Computed values

- monoclinic Ag1 Li3 O6 Si2 [P2_1, monoclinic]: SevenNet-0 (machine-learned potential) unit-cell volume 272.9 Å³, number of formula units Z 2, volume per atom 11.37 Å³
- monoclinic Cs2 Ni1 P2 S6 [P2_1/c, monoclinic]: r2SCAN+rVV10 unit-cell volume (Z = 2) 568.5 Å³
- Ir2NbAl [P4/mmm]: r²SCAN unit-cell volume (Z = 1) 58.56 Å³
- trigonal Mo1 Re1 S2 Te2 [P3m1, trigonal]: PBE+D3(BJ) unit-cell volume (Z = 1) 120.1 Å³
- LaIrGa [P63/mmc]: r²SCAN unit-cell volume 134.0 Å³, number of formula units Z 2, volume per atom 22.34 Å³
- orthorhombic Ge1 Ni2 Si1 [Pmc2_1, orthorhombic]: r²SCAN unit-cell volume 100.8 Å³, number of formula units Z 2
- orthorhombic Cd2 Mg1 O3 [Cmc2_1, orthorhombic]: GGA-PBEsol unit-cell volume (Z = 4) 350.8 Å³
- orthorhombic Ga1 Mg1 Ni1 Ru1 [Pmmm, orthorhombic]: BEEF-vdW unit-cell volume (Z = 1) 55.66 Å³
- tetragonal Ag1 La1 Sb2 [P4/nmm, tetragonal]: HSE06+D3 unit-cell volume (8 atoms) 198.5 Å³, volume per atom 24.81 Å³
- monoclinic Mg1 O20 Ti11 [Pm, monoclinic]: r2SCAN+U unit-cell volume (64 atoms) 750.7 Å³
- trigonal Ge1 Hf1 O8 Si2 [P3m1, trigonal]: r²SCAN unit-cell volume 248.3 Å³, number of formula units Z 1, volume per atom 20.69 Å³
- monoclinic In2 Ni4 Sb1 Sn1 [Pm, monoclinic]: GGA-PBEsol unit-cell volume 126.2 Å³, number of formula units Z 1
- monoclinic Co2 Mn1 Ni2 [C2/m, monoclinic]: r²SCAN (remark: doubtful) unit-cell volume (Z = 2) 112.6 Å³, volume per atom 11.26 Å³
- cubic Ba3 O1 Si1 [Pm-3m, cubic]: MACE-MPA-0 (machine-learned potential) unit-cell volume 155.5 Å³, number of atoms in the cell 5
- monoclinic Co4 Ga1 Y4 [C2/m, monoclinic]: GGA-PBEsol unit-cell volume (Z = 2) 329.3 Å³
- monoclinic F5 Sb2 [C2/c, monoclinic]: r2SCAN+rVV10 unit-cell volume (Z = 8) 925.7 Å³
- trigonal As2 Mg1 Mn2 [P-3m1, trigonal]: r2SCAN+rVV10 unit-cell volume (5 atoms) 96.30 Å³
- monoclinic O5 Os1 P1 Ru1 [C2/c, monoclinic]: GGA-PBEsol unit-cell volume 365.5 Å³, number of formula units Z 4
- tetragonal As2 P1 Sb1 [P4mm, tetragonal]: r²SCAN unit-cell volume (4 atoms) 88.56 Å³
- tetragonal Ge1 Hf1 Te1 [P4/nmm, tetragonal]: GGA-PBEsol unit-cell volume 124.4 Å³, number of formula units Z 2
- BeScGaS4 [Pnma]: r2SCANh unit-cell volume (Z = 4) 544.6 Å³
- SiGe7 [P-4m2]: Tersoff (force field) unit-cell volume 178.2 Å³, number of formula units Z 1, volume per atom 22.27 Å³
- cubic Al1 Au1 Lu1 [F-43m, cubic]: r²SCAN unit-cell volume 271.4 Å³, number of atoms in the cell 12
- Fe4CoCu [P3m1]: r²SCAN unit-cell volume 69.60 Å³, number of atoms in the cell 6